Sr2TbRuO6 (space group P21/c) by DFT-r2SCAN → m_e* along b 0.61 m_e, electron effective mass along a 0.74 m_e
monoclinic cesium iron oxide (Cs₄FeO₄) (space group No. 14) by r2SCAN+U → m_e* along b 13 m_e, m_e*[001] 44 m_e
C6H6I2N2O (space group P-1) by r2SCAN+rVV10 → electron mass 16° off the c-axis 1.7 m_e, electron effective mass at 11° from [11̄0] 7.8 m_e, electron effective mass at 18° from [110] 20 m_e
monoclinic yttrium magnesium telluride (Y₂MgTe₄) (space group No. 12) by r2SCAN+rVV10 → m_e* along b 0.38 m_e, electron mass 4° off the c-axis 0.43 m_e, CB effective mass m_e* at 4° from the a* direction 2.1 m_e
RbK3Mo2O8 (space group P-3m1) by DFT-r2SCAN → in-plane electron effective mass m*_ab 3.4 m_e, m_e*[001] 7.0 m_e
HoAsO4 (space group I41/amd) by DFT-r2SCAN → in-plane electron effective mass m*_ab 0.49 m_e, m_e*[001] 0.43 m_e
tetragonal manganese indium chloride (Mn₃In₄Cl₁₀) (space group No. 139) by r2SCAN+U+rVV10 → in-plane electron effective mass m*_ab 0.41 m_e, m_e*[001] 20 m_e
rhombohedral rubidium sodium promethium iodide (RbNa₂PmI₆) (space group No. 146) by r2SCAN+rVV10 → in-plane electron effective mass m*_ab 13 m_e, m_e*[001] 6.3 m_e
Cs2HgSn3S8 (space group P212121) by r2SCAN+rVV10 → electron effective mass along a 0.28 m_e, m_e*[001] 0.34 m_e, m_e* along b 0.37 m_e
rhombohedral RbKB₂F₈ (space group No. 166) by DFT-r2SCAN → in-plane electron effective mass m*_ab 0.60 m_e, m_e*[001] 0.59 m_e
triclinic silver lead plutonium chloride (Ag₂PbPuCl₈) (space group No. 2) by r2SCAN+rVV10 → electron effective mass at 10° from [110] 17 m_e, electron mass 13° off the c-axis 48 m_e
monoclinic cesium gold fluoride (Cs₂AuF₆) (space group No. 12) by DFT-r2SCAN → electron effective mass along a 7.6 m_e, m_e* along b 18 m_e
trigonal chromium titanium tantalum oxide (CrTiTaO₆) (space group No. 163) by r2SCAN+U → in-plane electron effective mass m*_ab 1.6 m_e, m_e*[001] 2.1 m_e
C4H4CdCl2N6 (space group C2/c) by r2SCAN+rVV10 → m_e* along b 4.4 m_e, electron effective mass at 11° from [101] 5.9 m_e, electron effective mass at 14° from [101̄] 16 m_e
monoclinic strontium aluminum niobium oxide (Sr₄AlNbO₈) (space group No. 14) by DFT-r2SCAN → m_e* along b 0.59 m_e
rhombohedral thallium tin bromide (Tl₆SnBr₈) (space group No. 148) by r2SCAN+rVV10 → in-plane electron effective mass m*_ab 0.92 m_e, m_e*[001] 0.71 m_e
CsRb2AlS3 (space group C2/m) by r2SCAN+rVV10 → electron effective mass at 8° from [101] 0.33 m_e, m_e* along b 0.36 m_e, electron effective mass at 4° from [101̄] 0.40 m_e
orthorhombic Ni₂FeO₅B (space group No. 55) by r2SCAN+U → m_e*[001] 0.79 m_e
triclinic C₁₁H₁₁NO₅Zn (space group No. 2) by r2SCAN+rVV10 → m_e* (17° from [100]) 14 m_e, electron effective mass at 20° from [11̄1] 20 m_e
orthorhombic calcium bismuth sulfide (CaBi₂S₄) (space group No. 62) by r2SCAN+rVV10 → m_e* along b 0.33 m_e, electron effective mass along a 0.81 m_e, m_e*[001] 3.0 m_e
orthorhombic calcium gallium selenide (CaGa₄Se₇) (space group No. 31) by r2SCAN+rVV10 → electron effective mass along a 0.18 m_e, m_e*[001] 0.37 m_e, m_e* along b 0.56 m_e
monoclinic calcium iron iodide (CaFe₂I₈) (space group No. 12) by r2SCAN+U+rVV10 → m_e* along b 2.4 m_e, electron mass 14° off the c-axis 18 m_e, CB effective mass m_e* at 14° from the a* direction 26 m_e
triclinic C₁₃H₁₀N₂O₆ (space group No. 2) by r2SCAN+rVV10 → electron effective mass along a 3.0 m_e, m_e* at 13° from the (010) plane normal 17 m_e
monoclinic rubidium lithium tin oxide (RbLiSnO₂) (space group No. 12) by r2SCAN+rVV10 → m_e* (4° from [100]) 0.65 m_e, m_e* along b 0.81 m_e, electron effective mass along a direction 4° from the reciprocal axis c* 2.6 m_e